DFT results

At the r²SCAN level, Ca2CuZn2As3 [P63/mmc] shows a vibrational contribution to the entropy at 50 K of 28.0 J/(mol K), a vibrational contribution to the entropy at 100 K of 96.0 J/(mol K), a vibrational contribution to the entropy at 200 K of 207.2 J/(mol K), a vibrational contribution to the entropy at 298 K of 280.8 J/(mol K), a vibrational contribution to the entropy at 600 K of 416.8 J/(mol K) and a vibrational contribution to the entropy at 1000 K of 517.6 J/(mol K). According to r²SCAN, MgRh$_6$As$_4$ [P$\bar{6}$m2] has a vibrational contribution to the entropy at 50 K of 34 J/(mol K), a vibrational contribution to the entropy at 100 K of 121 J/(mol K), a vibrational contribution to the entropy at 200 K of 268 J/(mol K), a vibrational contribution to the entropy at 298 K of 370 J/(mol K), a vibrational contribution to the entropy at 600 K of 556 J/(mol K) and a vibrational contribution to the entropy at 1000 K of 694 J/(mol K).